- ZrCuGa (Imm2): r²SCAN Zr 4d PDOS per atom integrated over occupied states 3.1, Zr 4d-band center vs. EF (occupied states) -1.96 eV, Cu 3d PDOS per atom integrated over occupied states 9.6, Cu 3d-band center vs. EF (occupied states) -3.40 eV, Ga 4s PDOS per atom integrated over occupied states 1.2, Ga 4s-band center vs. EF (occupied states) -6.78 eV
- hexagonal MgZr5Al3 (P63/mcm, No. 193): r²SCAN Vzz(Mg) -0.47 ×10²¹ V/m², Mg-site field-gradient asymmetry parameter 0.00, absolute value of eQV_zz/h at the magnesium nucleus 2.27 MHz, highest ν_NQR(Mg) 0.682 MHz, Vzz(Al) -1.29 ×10²¹ V/m², Al-site field-gradient asymmetry parameter 0.43
- monoclinic Ca2Y3Se6 (C2/m, No. 12): r²SCAN+rVV10 mean atomic volume 26.5 Å³ per atom
- hexagonal Sc2AsS (P63/mmc, No. 194): r²SCAN bulk modulus K 96 GPa
- monoclinic Zr4PSe5 (C2/m, No. 12), +1.6% biaxial strain in the (001) plane: GGA-PBEsol mean atomic volume 22.7 Å³ per atom
- alpha-BaCu2Se2, Ba vacancy (V(Ba)): HSE trap level Et − Ev (-/0) 0.03 eV, trap depth Ec − Et (-/0) 1.66 eV, trap level Et − Ev (2-/-) 0.10 eV, trap depth Ec − Et (2-/-) 1.59 eV
- KNiAs (C2/m): r²SCAN+rVV10 unscreened Drude plasma energy 2.01 eV, lowest principal unscreened plasma frequency 1.33 eV, lowest plasmon energy 11.92 eV, solar absorptance of an opaque sample 62 %, bandwidth of hyperbolic dispersion 1.60 eV
- tetragonal MnAl3 (P42/mnm, No. 136), double counting: fixed, bands: r2scan, kelvin: 600: r²SCAN+DMFT at 600 K with a fixed double counting, paramagnetic paramagnetic DMFT band gap 0.0 eV, largest persistent on-site moment along one axis in the paramagnetic DMFT solution 0.80 μB, maximum DMFT instantaneous local moment √⟨m_z²⟩ 1.96 μB; vs observed: MnAl3 (phase not stated): band gap 0 eV (metallic, no gap)
- tetragonal Hg4ZnSeTe4 (I-4m2, No. 119): PET-OMAD-S (machine-learned potential) elastic constant C44 19.78 GPa, Hill-averaged Poisson ratio 0.359, aggregate compressional wave velocity VP 2.860 km/s, aggregate shear-wave velocity VS 1.341 km/s, ΘD (elastic) 141.4 K
- orthorhombic Sr2ZnP (Amm2, No. 38): r²SCAN+rVV10 ε1 at 633 nm 12, optical dielectric constant (imaginary part, 633 nm) 8.5
- Mo0.238Pt0.762S2 (P-3m1, No. 164), randomly mixed alloy: HSE theoretical energy band gap 0.86 eV
- orthorhombic KLiUTe3 (Cmcm, No. 63): r²SCAN+rVV10 average QTAIM atomic volume of K 22.7 Å^3, average QTAIM atomic volume of Li 3.7 Å^3, average QTAIM atomic volume of U 22.9 Å^3, average QTAIM atomic volume of Te 49.0 Å^3
- Ca2BiVO6 (Cmc21), F on O's site, site 8b at 0.15 0.5 0.75: r²SCAN with HSE06 band edges (remark: further charges may be stable) PL FWHM (300 K, hole capture, initial charge 0) 0.67 eV
- orthorhombic LaYMg (Cmcm, No. 63): r²SCAN electronic density of states at the Fermi level N(EF) 0.92 per eV per atom
- orthorhombic Ni3Bi2 (Ibam, No. 72): r²SCAN reflectivity (450 nm) 44 %, reflectivity (550 nm) 47 %, reflectivity (633 nm) 52 %, reflectivity (650 nm) 52 %
- trigonal Cs2CaMnBr6 (P-3m1, No. 164): r²SCAN+U+rVV10 hole effective mass in the ab plane 1.4 mₑ, c-axis hole effective mass 39 mₑ